Ta2Fe3Co (P63/mmc) / PBEsol+DMFT / electronic specific-heat coefficient γ 36.168 mJ/(mol K²)